Calculated properties

[r2SCAN+D3(BJ)] CsTiO6Cl (P312, trigonal) (remark: doubtful): hole mass (harmonic mean over directions) = 3.072 m_e
[r2SCAN+D3(BJ)-ATM] CsBrF2 (Pnnm, orthorhombic): hole mass (harmonic mean over directions) = 2.996 m_e, highest zone-centre vibration of the computed cell = 449.9 cm⁻¹
[rev-vdW-DF2] SiIBr2 (C2/m, monoclinic), on the lattice of GeIBr2: hole mass (harmonic mean over directions) = 1.845 m_e
[PBEsol] In4C2SSe (I-4, tetragonal): hole mass (harmonic mean over directions) = 0.131 m_e, shear modulus (Hill average) = 36.62 GPa, Young's modulus (Hill average) = 95.91 GPa, elastic constant C11 = 117.7 GPa, elastic constant C12 = 67.11 GPa
[optB88-vdW] Sr2Sb2O4BrCl (Pm), 1 + 1 superlattice: hole mass (harmonic mean over directions) = 1.178 m_e
[PBEsol] Pb4CdS2Te3 (Cm): hole mass (harmonic mean over directions) = 0.196 m_e
[TASK] V2MoO8 (Cmm2), -0.75% uniaxial strain along [100]: hole mass (harmonic mean over directions) = 2.009 m_e
[TASK] CdAl4Sb4Se (R3m): hole mass (harmonic mean over directions) = 0.274 m_e
[PBEsol] Sr2Ca2Sb2S (I4/mmm), +2.25% shear strain between [001] and [110]: hole mass (harmonic mean over directions) = 0.322 m_e, energy relative to the unstrained cell = 0.949 meV/atom, shear stress = 0.421 GPa
[r²SCAN] SrMgYTaO6 (F-43m, cubic), on the lattice of BaMgYTaO6: hole mass (harmonic mean over directions) = 1.159 m_e
[PBEsol] Ba3Hf2S7 (I4/mmm), +3.6% shear strain between [110] and [001]: hole mass (harmonic mean over directions) = 0.756 m_e, energy relative to the unstrained cell = 2.550 meV/atom, shear stress = 0.894 GPa
[PBEsol] CsRbNa2ZrTiO6 (Amm2, orthorhombic) (remark: doubtful): hole mass (harmonic mean over directions) = 1.576 m_e
[PBEsol] YbIn2O4 (C2/m, monoclinic), +1.5% shear strain between [0001] and [1-100] (remark: doubtful: it relaxed to a cell whose proportions differ from the given one's by over 8%; 4f levels left out): hole mass (harmonic mean over directions) = 1.580 m_e, energy relative to the unstrained cell = 0.346 meV/atom, shear stress = 0.490 GPa
[PBEsol] Cs2MoOCl5 (I4mm, tetragonal): hole mass (harmonic mean over directions) = 2.554 m_e, largest spin moment on one atom = 0.803 μB
[vdW-DF-cx] Cd6PbTe7 (R3m, rhombohedral): hole mass (harmonic mean over directions) = 0.313 m_e
[PBEsol] SrHfO3 (Cmcm, orthorhombic) (remark: doubtful): hole mass (harmonic mean over directions) = 1.784 m_e